DFT results

At the DFT-PBEsol level, YCo3B2 (space group P6/mmm, No. 191) shows a mean linear thermal expansion coefficient at 300 K of 7.587 10⁻⁶/K, a mean Grüneisen parameter at 300 K of 1.555, a heat capacity at constant pressure at 300 K of 126.54 J/(mol K) and an entropy at 298.15 K of 131.16 J/(mol K).

According to DFT-PBEsol, GaP has a mean linear thermal expansion coefficient at 300 K of 4.924 10⁻⁶/K, a mean Grüneisen parameter at 300 K of 0.695, a heat capacity at constant pressure at 300 K of 43.76 J/(mol K) and an entropy at 298.15 K of 52.60 J/(mol K). In the lab, it shows a linear thermal expansion coefficient of 4.65 10⁻⁶/K (300 K), a Grüneisen parameter of 0.76 (high-temperature value, thermal expansion), a heat capacity of 44.1 J/(mol K) (zincblende, 298.15 K) and a standard entropy of 12.4 cal/(mol K) (298 K).

At the PET-OMAD-S (machine-learned potential) level, In2BPSb2 (space group I-4m2) (remark: doubtful: differences from other cells or methods may come from unequal k-meshes, smearings or other settings) shows a mean linear thermal expansion coefficient at 300 K of 4.237 10⁻⁶/K, a mean Grüneisen parameter at 300 K of 0.534 and an entropy at 298.15 K of 206.52 J/(mol K).

According to DFT-PBEsol, GaSb (pressure: 1 GPa) has a mean linear thermal expansion coefficient at 300 K of 5.399 10⁻⁶/K, a mean Grüneisen parameter at 300 K of 0.654, a heat capacity at constant pressure at 300 K of 47.62 J/(mol K) and an entropy at 298.15 K of 76.82 J/(mol K). In the lab, GaSb (F-43m) at ambient pressure shows a Grüneisen parameter of 0.75 (high-temperature value, thermal expansion) and a standard entropy of 76.1 J/(mol K) (298 K). In the lab, GaSb (sphalerite, F-43m) at ambient pressure shows a heat capacity of 48.16 J/(mol K) (273.2 K). In the lab, GaSb (zincblende, F-43m) at ambient pressure shows a linear thermal expansion coefficient of 6.9 10⁻⁶/K (300 K).

At the PET-OMAD-S (machine-learned potential) level, HfTiH4 (space group P4/mmm, No. 123) (remark: doubtful: it relaxed to a cell whose proportions differ from the given one's by over 8%) shows a mean linear thermal expansion coefficient at 300 K of 4.739 10⁻⁶/K, a mean Grüneisen parameter at 300 K of 1.013, a heat capacity at constant pressure at 300 K of 56.538 J/(mol K) and an entropy at 298.15 K of 71.10 J/(mol K).

At the DFT-PBEsol level, B2 YCu shows a mean linear thermal expansion coefficient at 300 K of 12.96 10⁻⁶/K, a mean Grüneisen parameter at 300 K of 1.481, a heat capacity at constant pressure at 300 K of 50.36 J/(mol K) and an entropy at 298.15 K of 86.00 J/(mol K).

At the PET-OMAD-S (machine-learned potential) level, RbK3Br4 (space group Pm-3m) shows a mean linear thermal expansion coefficient at 300 K of 41.11 10⁻⁶/K, a mean Grüneisen parameter at 300 K of 1.623, a heat capacity at constant pressure at 300 K of 208.64 J/(mol K) and an entropy at 298.15 K of 404.80 J/(mol K).

At the DFT-PBEsol level, B1 RbF shows a mean linear thermal expansion coefficient at 300 K of 34.85 10⁻⁶/K, a mean Grüneisen parameter at 300 K of 1.669, a heat capacity at constant pressure at 300 K of 50.64 J/(mol K) and an entropy at 298.15 K of 80.98 J/(mol K). When it is measured, the linear thermal expansion coefficient is 34 10⁻⁶/K (NaCl structure, 298 K, dilatometer), the Grüneisen parameter is 1.37 (NaCl structure, 298 K, thermal expansion data), the heat capacity is 50.6 J/(mol K) (298.15 K) and the standard entropy is 73.7 J/(mol K) (298 K).

According to DFT-PBEsol, α-Ti (space group P63/mmc) has a mean linear thermal expansion coefficient at 300 K of 7.433 10⁻⁶/K, a mean Grüneisen parameter at 300 K of 1.101, a heat capacity at constant pressure at 300 K of 24.32 J/(mol K) and an entropy at 298.15 K of 31.75 J/(mol K). In the lab, it shows a linear thermal expansion coefficient of 8.41 10⁻⁶/K (293 K, 99.9% Ti), a Grüneisen parameter of 1.09 (zero-pressure value), a heat capacity of 25 J/(mol K) (at STP) and a standard entropy of 30.7 J/(mol K) (hexagonal, 298 K).

At the PET-OMAD-S (machine-learned potential) level, CaMg3O4 (space group Pm-3m, No. 221) shows a mean linear thermal expansion coefficient at 300 K of 13.93 10⁻⁶/K, a mean Grüneisen parameter at 300 K of 1.901, a heat capacity at constant pressure at 300 K of 163.20 J/(mol K) and an entropy at 298.15 K of 140.00 J/(mol K).

At the DFT-PBEsol level, SrAlGeH (space group P3m1, No. 156) shows a mean linear thermal expansion coefficient at 300 K of 13.98 10⁻⁶/K, a mean Grüneisen parameter at 300 K of 1.190, a heat capacity at constant pressure at 300 K of 76.36 J/(mol K) and an entropy at 298.15 K of 102.20 J/(mol K).

According to DFT-PBEsol, β-HgS has a mean linear thermal expansion coefficient at 300 K of 2.882 10⁻⁶/K, a mean Grüneisen parameter at 300 K of 0.341, a heat capacity at constant pressure at 300 K of 47.00 J/(mol K) and an entropy at 298.15 K of 87.46 J/(mol K). In experiments on it, the linear thermal expansion coefficient is 7.7 10⁻⁶/K (zincblende, 300 K), the heat capacity is 48.8 J/(mol K) (sphalerite, 300 K) and the standard entropy is 84.1 J/(mol K) (black, 298 K).

According to DFT-PBEsol, rock-salt InN (space group Fm-3m) has a mean linear thermal expansion coefficient at 300 K of 11.34 10⁻⁶/K, a mean Grüneisen parameter at 300 K of 2.162, a heat capacity at constant pressure at 300 K of 43.48 J/(mol K) and an entropy at 298.15 K of 48.20 J/(mol K). Measurements on InN (hexagonal, P63mc) find a standard entropy of 43.5 J/(mol K) (298 K). Measurements on InN (wurtzite, P63mc) find a linear thermal expansion coefficient of 3.8 10⁻⁶/K (298 K) and a heat capacity of 41.2 J/(mol K) (300 K).

According to PET-OMAD-S (machine-learned potential), Ag has a mean linear thermal expansion coefficient at 300 K of 17.01 10⁻⁶/K, a mean Grüneisen parameter at 300 K of 2.367, a heat capacity at constant pressure at 300 K of 25.12 J/(mol K) and an entropy at 298.15 K of 40.64 J/(mol K). When it is measured, the linear thermal expansion coefficient is 19.7 10⁻⁶/K, the Grüneisen parameter is 2.4 (close-packed), the heat capacity is 25.2 J/(mol K) (298 K) and the standard entropy is 42.55 J/(mol K) (native silver, 298 K).

According to DFT-PBE, B2 RuAl (space group Pm-3m) has a mean linear thermal expansion coefficient at 300 K of 8.505 10⁻⁶/K, a mean Grüneisen parameter at 300 K of 1.856, a heat capacity at constant pressure at 300 K of 46.40 J/(mol K) and an entropy at 298.15 K of 52.84 J/(mol K).

At the PET-OMAD-S (machine-learned potential) level, BaLi (space group Pm-3m, No. 221) shows a mean linear thermal expansion coefficient at 300 K of 13.84 10⁻⁶/K, a mean Grüneisen parameter at 300 K of 0.406, a heat capacity at constant pressure at 300 K of 48.38 J/(mol K) and an entropy at 298.15 K of 93.10 J/(mol K).